DFT results

- Ti$_{2}$B$_{3}$ (#63): r2SCAN elongation of the equilibrium morphology 1.01, particle flatness (Wulff model) 1.25, surface area fraction of the dominant form on the equilibrium crystal shape 45 %, mean specific surface energy of the Wulff polyhedron 3.03 J/m2, E$_{f}$ of a 5 nm nanoparticle -0.798 eV/atom, Wulff shape sphericity Ψ 0.92
- La2Ni3 (Cmce): r²SCAN+rVV10 elongation of the equilibrium morphology 1.01, particle flatness (Wulff model) 1.254, surface area fraction of the dominant form on the equilibrium crystal shape 22 %, mean specific surface energy of the Wulff polyhedron 1.24 J/m2, E$_{f}$ of a 5 nm nanoparticle -0.087 eV/atom, Wulff shape sphericity Ψ 0.96
- Y$_{5}$Ru$_{2}$O$_{12}$ (#12): r2SCAN elongation of the equilibrium morphology 1.17, particle flatness (Wulff model) 1.15, surface area fraction of the dominant form on the equilibrium crystal shape 48 %, mean specific surface energy of the Wulff polyhedron 1.254 J/m2, E$_{f}$ of a 5 nm nanoparticle -2.873 eV/atom, Wulff shape sphericity Ψ 0.89
- BaLaPd2 (P21/m): r2SCAN elongation of the equilibrium morphology 1.12, particle flatness (Wulff model) 1.16, surface area fraction of the dominant form on the equilibrium crystal shape 32 %, mean specific surface energy of the Wulff polyhedron 0.61 J/m2, E$_{f}$ of a 5 nm nanoparticle -0.567 eV/atom, Wulff shape sphericity Ψ 0.89
- Hf$_{3}$Ge (#86): r2SCAN elongation of the equilibrium morphology 1.02, particle flatness (Wulff model) 1, surface area fraction of the dominant form on the equilibrium crystal shape 18.7 %, mean specific surface energy of the Wulff polyhedron 2.00 J/m2, E$_{f}$ of a 5 nm nanoparticle -0.207 eV/atom, Wulff shape sphericity Ψ 0.97
- KS$_{6}$ (#1): r²SCAN+rVV10 elongation of the equilibrium morphology 1.12
- KSc$_{3}$Se$_{4}$ (#194): r²SCAN+rVV10 elongation of the equilibrium morphology 1, particle flatness (Wulff model) 1.21, surface area fraction of the dominant form on the equilibrium crystal shape 26 %, mean specific surface energy of the Wulff polyhedron 0.782 J/m2, E$_{f}$ of a 5 nm nanoparticle -1.720 eV/atom, Wulff shape sphericity Ψ 0.95
- GeO (P212121): r2SCAN elongation of the equilibrium morphology 1.08, particle flatness (Wulff model) 1.189, surface area fraction of the dominant form on the equilibrium crystal shape 34 %, mean specific surface energy of the Wulff polyhedron 0.31 J/m2, E$_{f}$ of a 5 nm nanoparticle -1.133 eV/atom, Wulff shape sphericity Ψ 0.89
- Sc$_{7}$GaN$_{7}$ (#63): r2SCAN elongation of the equilibrium morphology 1, particle flatness (Wulff model) 5.85, surface area fraction of the dominant form on the equilibrium crystal shape 74 %, mean specific surface energy of the Wulff polyhedron 0.46 J/m2, E$_{f}$ of a 5 nm nanoparticle -1.904 eV/atom, Wulff shape sphericity Ψ 0.56
- raspite (PbWO$_{4}$): r²SCAN+rVV10 elongation of the equilibrium morphology 1.26, particle flatness (Wulff model) 1.3, surface area fraction of the dominant form on the equilibrium crystal shape 36 %, mean specific surface energy of the Wulff polyhedron 0.47 J/m2, E$_{f}$ of a 5 nm nanoparticle -2.045 eV/atom, Wulff shape sphericity Ψ 0.86